DFT results

Q: What does r2SCAN give for Ca2GeP2 (Cmc21)?
A: The conventional cell volume (Z = 4) is 450.7 Å³.

Q: What does rigid-ion Morse (force field) give for zinc aluminate spinel (Fd-3m)?
A: The conventional cell volume is 522.0 Å³ and the number of formula units Z is 8.

Q: What does SCAN give for ScKO$_2$ (P6$_3$/mmc)?
A: The conventional cell volume (8 atoms) is 109.0 Å³.

Task: estimate the r2SCAN result for TcMoTaHf$_3$Ba$_6$O$_{18}$ (P6$_3$mc).
Answer: conventional cell volume (Z = 2) 855.0 Å³

Q: What does LDA give for Co$_2$SiGe$_2$ (P-3m1)?
A: The conventional cell volume is 62.40 Å³ and the number of formula units Z is 1.

Task: estimate the SevenNet-l3i5 (machine-learned potential) result for Mo$_3$Ti (Cmmm).
Answer: conventional cell volume (Z = 2) 128.1 Å³

Q: What does PBEsol give for AlScInAs$_3$ (Imm2)?
A: The conventional cell volume (Z = 2) is 314.9 Å³ and the volume per atom is 26.24 Å³.

Task: estimate the GFN1-xTB (tight binding) result for Al$_6$AsP$_5$ (P31m).
Answer: conventional cell volume 257.3 Å³, number of formula units Z 1 and volume per atom 21.44 Å³

Task: estimate the PBEsol result for Mg$_4$SSe$_3$ (P3m1).
Answer: conventional cell volume 201.6 Å³ and number of atoms in the cell 8

Task: estimate the r2SCAN result for GaZn$_2$MgN$_3$ (Cm).
Answer: conventional cell volume (28 atoms) 328.7 Å³

Task: estimate the r2SCAN result for B2 WTa.
Answer: conventional cell volume (2 atoms) 33.57 Å³

Q: What does PET-OMat-S (machine-learned potential) give for VCrRbCl$_6$ (P-31c)?
A: The conventional cell volume is 517.5 Å³ and the number of formula units Z is 2.

Q: What does SevenNet-l3i5 (machine-learned potential) give for Pb$_4$Au$_4$Sr$_3$Ba (C2/m)?
A: The conventional cell volume is 742.7 Å³ and the number of atoms in the cell is 24.

Task: estimate the PBE result for BaLa2FeO5 (I4/mcm).
Answer: conventional cell volume 562.0 Å³ and number of atoms in the cell 36

Task: estimate the r2SCAN result for SnRu$_3$Sc$_2$ (C2/m).
Answer: conventional cell volume 194.7 Å³ and number of atoms in the cell 12

Task: estimate the r²SCAN+rVV10 result for Mg$_2$PoTe (P-6m2).
Answer: conventional cell volume (Z = 1) 108.8 Å³ and volume per atom 27.20 Å³

Task: estimate the r2SCAN result for BiZn$_2$Zr$_5$ (I4/mcm).
Answer: conventional cell volume (Z = 4) 687.0 Å³ and volume per atom 21.47 Å³

Task: estimate the HSE06 result for LaFe2Ga (P63/mmc).
Answer: conventional cell volume (Z = 2) 165.6 Å³

Q: What does r²SCAN+U give for Ag2MoO3(SeO3) (P63)?
A: The conventional cell volume (Z = 2) is 289.4 Å³.

Task: estimate the r2SCAN result for Co2ZnGe (P4/mmm).
Answer: conventional cell volume (4 atoms) 46.36 Å³

Task: estimate the r²SCAN+D4 result for GaAl4N5 (I4/m).
Answer: conventional cell volume (20 atoms) 167.8 Å³ and volume per atom 8.388 Å³

Q: What does PET-OMAD-S+D3(BJ) (machine-learned potential) give for Cu2ZrSe3 (C2/m)?
A: The conventional cell volume is 459.0 Å³ and the number of atoms in the cell is 24.

Q: What does r2SCAN give for In$_6$S$_7$ (hexaindium heptasulfide) (P2$_1$/m)?
A: The conventional cell volume is 608.9 Å³ and the number of atoms in the cell is 26.

Task: estimate the SevenNet-0+D3(BJ) (machine-learned potential) result for YLaAl2O6 (P-3m1).
Answer: conventional cell volume (Z = 1) 126.8 Å³

Task: estimate the r2SCAN result for Al$_8$Rh$_4$Y (I4/mmm).
Answer: conventional cell volume 404.0 Å³ and number of atoms in the cell 26

Task: estimate the r²SCANh result for Be$_2$GeSiP$_4$ (I-4).
Answer: conventional cell volume 272.0 Å³ and number of formula units Z 2

Q: What does PET-OMat-S (machine-learned potential) give for alpha-quartz silicon(IV) oxide (P3$_2$21)?
A: The conventional cell volume is 119.6 Å³ and the number of formula units Z is 3.

Task: estimate the PBEsol result for La$_6$As$_3$PSe$_2$ (C2/m).
Answer: conventional cell volume 667.6 Å³ and number of formula units Z 2

Task: estimate the r²SCAN+U result for Fe$_2$AgOF$_5$ (Amm2).
Answer: conventional cell volume (Z = 4) 465.8 Å³

Task: estimate the r²SCAN+U result for barbosalite (Fe$_3$P$_2$O$_{10}$H$_2$).
Answer: conventional cell volume 358.0 Å³, number of atoms in the cell 34 and volume per atom 10.53 Å³

Task: estimate the PBEsol result for NiPd (Pm-3m).
Answer: conventional cell volume (2 atoms) 25.27 Å³

Task: estimate the SevenNet-0 (machine-learned potential) result for In$_8$AgNi$_3$ (P422).
Answer: conventional cell volume (12 atoms) 242.9 Å³